DFT results

compound, symmetry, functional, remark, result
α-NaFeO2-type SrHfN2, -, HSE06 with spin–orbit coupling, -, intrinsic σ/τ along the a axis at 600 K 0.00011 ×10¹⁸ per Ω m s; intrinsic σ/τ along the a axis at 900 K 0.0083 ×10¹⁸ per Ω m s; intrinsic electrical conductivity in the c direction divided by the relaxation time at 600 K 8.5e-05 ×10¹⁸ per Ω m s; intrinsic electrical conductivity in the c direction divided by the relaxation time at 900 K 0.0067 ×10¹⁸ per Ω m s
UO3 (uranium trioxide), Pm-3m, r2SCAN with spin–orbit coupling, "The undoped crystal's own electrons and holes change the coefficient by 10 μV/K or more up to 10¹⁸ per cm³ at 900 K, and the second set's often at heavier doping and lower temperature too. Those values hang on the gap, and on giving electrons and holes the same relaxation time. r2SCAN usually makes a gap too narrow. HSE06 gives these bands a gap of 2.39 eV", intrinsic σ/τ at 600 K 0.00063 ×10¹⁸ per Ω m s; intrinsic σ/τ at 900 K 0.032 ×10¹⁸ per Ω m s
TmCuGe, P63/mmc, r2SCAN with spin–orbit coupling, "The undoped crystal's own electrons and holes change the coefficient by 10 μV/K or more up to 10²¹ per cm³ at 300 K, up to 10²¹ at 600 K and up to 10²¹ at 900 K, and the second set's often at heavier doping and lower temperature too. Those values, of which some even have their sign reversed, hang on the overlap, and on giving electrons and holes the same relaxation time. r2SCAN can close a real gap. In the DFT code and without spin-orbit coupling, HSE06 gives these bands no gap", intrinsic σ/τ at 300 K 180 ×10¹⁸ per Ω m s; intrinsic σ/τ at 600 K 180 ×10¹⁸ per Ω m s; intrinsic σ/τ at 900 K 180 ×10¹⁸ per Ω m s
YSe2 (yttrium diselenide), P21/c, HSE06 with spin–orbit coupling, -, undoped electrical conductivity over relaxation time along the best-conducting direction at 300 K 0.00021 ×10¹⁸ per Ω m s; undoped electrical conductivity over relaxation time along the best-conducting direction at 600 K 0.10 ×10¹⁸ per Ω m s; undoped electrical conductivity over relaxation time along the best-conducting direction at 900 K 0.96 ×10¹⁸ per Ω m s; undoped σ/τ along the second-best conducting axis at 300 K 0.00011 ×10¹⁸ per Ω m s; undoped σ/τ along the second-best conducting axis at 600 K 0.057 ×10¹⁸ per Ω m s; undoped σ/τ along the second-best conducting axis at 900 K 0.56 ×10¹⁸ per Ω m s
Ag2HgSnTe2S2, C2, HSE06 with spin–orbit coupling, -, undoped conductivity-to-relaxation-time ratio in the third most conductive principal direction at 300 K 8.7e-06 ×10¹⁸ per Ω m s; undoped conductivity-to-relaxation-time ratio in the third most conductive principal direction at 600 K 0.0085 ×10¹⁸ per Ω m s; undoped conductivity-to-relaxation-time ratio in the third most conductive principal direction at 900 K 0.12 ×10¹⁸ per Ω m s
BaSrMgAsP, Cmc21, HSE06 with spin–orbit coupling, -, intrinsic σ/τ at 900 K 0.00037 ×10¹⁸ per Ω m s
ZrBr (zirconium monobromide), R-3m, HSE06 with spin–orbit coupling, -, intrinsic σ/τ along the a axis at 300 K 0.91 ×10¹⁸ per Ω m s; intrinsic σ/τ along the a axis at 600 K 6.5 ×10¹⁸ per Ω m s; intrinsic σ/τ along the a axis at 900 K 14 ×10¹⁸ per Ω m s; intrinsic electrical conductivity in the c direction divided by the relaxation time at 300 K 0.027 ×10¹⁸ per Ω m s
BiZnInS4, Imma, HSE06 with spin–orbit coupling, -, intrinsic σ/τ along the a axis at 900 K 0.0075 ×10¹⁸ per Ω m s; b-axis electrical conductivity per relaxation time σ/τ of the undoped material at 900 K 0.0065 ×10¹⁸ per Ω m s; intrinsic electrical conductivity in the c direction divided by the relaxation time at 900 K 0.0048 ×10¹⁸ per Ω m s
SrMg2Bi2, P-3m1, HSE06 with spin–orbit coupling, -, intrinsic σ/τ at 300 K 5.4e-05 ×10¹⁸ per Ω m s; intrinsic σ/τ at 600 K 0.018 ×10¹⁸ per Ω m s; intrinsic σ/τ at 900 K 0.22 ×10¹⁸ per Ω m s
YMoB4, Pbam, HSE06 with spin–orbit coupling, -, intrinsic σ/τ at 300 K 0.00015 ×10¹⁸ per Ω m s; intrinsic σ/τ at 600 K 0.085 ×10¹⁸ per Ω m s; intrinsic σ/τ at 900 K 0.85 ×10¹⁸ per Ω m s
sylvanite (AgAuTe4), -, HSE06 with spin–orbit coupling, -, undoped electrical conductivity over relaxation time along the best-conducting direction at 300 K 0.60 ×10¹⁸ per Ω m s; undoped electrical conductivity over relaxation time along the best-conducting direction at 600 K 2.7 ×10¹⁸ per Ω m s; undoped electrical conductivity over relaxation time along the best-conducting direction at 900 K 7.0 ×10¹⁸ per Ω m s; undoped σ/τ along the second-best conducting axis at 300 K 0.51 ×10¹⁸ per Ω m s; undoped σ/τ along the second-best conducting axis at 600 K 2.5 ×10¹⁸ per Ω m s; undoped σ/τ along the second-best conducting axis at 900 K 5.9 ×10¹⁸ per Ω m s
KPrPdO3, C2/m, r2SCAN with spin–orbit coupling, "The undoped crystal's own electrons and holes change the coefficient by 10 μV/K or more up to 10¹⁸ per cm³ at 600 K and up to 10²⁰ at 900 K, and the second set's often at heavier doping and lower temperature too. Those values, of which some even have their sign reversed, hang on the gap, and on giving electrons and holes the same relaxation time. r2SCAN usually makes a gap too narrow. In the DFT code and without spin-orbit coupling, HSE06 gives these bands a gap of 2.33 eV", undoped electrical conductivity over relaxation time along the best-conducting direction at 600 K 0.038 ×10¹⁸ per Ω m s; undoped electrical conductivity over relaxation time along the best-conducting direction at 900 K 0.83 ×10¹⁸ per Ω m s; undoped σ/τ along the second-best conducting axis at 600 K 0.00055 ×10¹⁸ per Ω m s; undoped σ/τ along the second-best conducting axis at 900 K 0.0096 ×10¹⁸ per Ω m s; undoped conductivity-to-relaxation-time ratio in the third most conductive principal direction at 600 K 0.00023 ×10¹⁸ per Ω m s; undoped conductivity-to-relaxation-time ratio in the third most conductive principal direction at 900 K 0.0041 ×10¹⁸ per Ω m s
Bi3AsS3, P21/m, HSE06 with spin–orbit coupling, -, undoped conductivity-to-relaxation-time ratio in the third most conductive principal direction at 300 K 0.097 ×10¹⁸ per Ω m s; undoped conductivity-to-relaxation-time ratio in the third most conductive principal direction at 600 K 0.52 ×10¹⁸ per Ω m s; undoped conductivity-to-relaxation-time ratio in the third most conductive principal direction at 900 K 1.2 ×10¹⁸ per Ω m s
La3MoN5, I4/mcm, r2SCAN with spin–orbit coupling, "The undoped crystal's own electrons and holes change the coefficient by 10 μV/K or more up to 10¹⁹ per cm³ at 900 K, and the second set's often at heavier doping and lower temperature too. Those values hang on the gap, and on giving electrons and holes the same relaxation time. r2SCAN usually makes a gap too narrow. HSE06 gives these bands a gap of 1.48 eV", intrinsic σ/τ at 600 K 0.0012 ×10¹⁸ per Ω m s; intrinsic σ/τ at 900 K 0.051 ×10¹⁸ per Ω m s
CuRhS2, R-3m, r2SCAN with spin–orbit coupling, "The undoped crystal's own electrons and holes change the coefficient by 10 μV/K or more up to 10¹⁸ per cm³ at 600 K and up to 10¹⁹ at 900 K, and the second set's often at heavier doping and lower temperature too. Those values, of which some even have their sign reversed, hang on the gap, and on giving electrons and holes the same relaxation time. r2SCAN usually makes a gap too narrow. HSE06 gives these bands a gap of 1.65 eV", intrinsic σ/τ along the a axis at 600 K 0.0049 ×10¹⁸ per Ω m s; intrinsic σ/τ along the a axis at 900 K 0.14 ×10¹⁸ per Ω m s; intrinsic electrical conductivity in the c direction divided by the relaxation time at 600 K 0.0068 ×10¹⁸ per Ω m s; intrinsic electrical conductivity in the c direction divided by the relaxation time at 900 K 0.20 ×10¹⁸ per Ω m s
Dy2B4C, Immm, r2SCAN with spin–orbit coupling, "The undoped crystal's own electrons and holes change the coefficient by 10 μV/K or more up to 10²¹ per cm³ at 300 K, up to 10²¹ at 600 K and up to 10²¹ at 900 K, and the second set's often at heavier doping and lower temperature too. Those values, of which some even have their sign reversed, hang on the overlap, and on giving electrons and holes the same relaxation time. r2SCAN can close a real gap", intrinsic σ/τ along the a axis at 300 K 490 ×10¹⁸ per Ω m s; intrinsic σ/τ along the a axis at 600 K 490 ×10¹⁸ per Ω m s; intrinsic σ/τ along the a axis at 900 K 490 ×10¹⁸ per Ω m s; b-axis electrical conductivity per relaxation time σ/τ of the undoped material at 300 K 290 ×10¹⁸ per Ω m s; b-axis electrical conductivity per relaxation time σ/τ of the undoped material at 600 K 290 ×10¹⁸ per Ω m s; b-axis electrical conductivity per relaxation time σ/τ of the undoped material at 900 K 280 ×10¹⁸ per Ω m s